We ran BEEF-vdW on GaB2N2P (P3m1) and found that its unit cell volume is 137.8 Å³ and its number of atoms in the cell is 12.